- wurtzite GaN (P63mc), Si on Ga's site next to interstitial H: hybrid DFT (HSE06) pair binding energy (Si_Ga⁺ + H_i⁺ ⇌ (Si_Ga–H_i)²⁺, energy cost of separating the pair) -0.36 eV, pair binding energy (Si_Ga⁺ + H_i⁻ ⇌ (Si_Ga–H_i)⁰, energy cost of separating the pair) 0.67 eV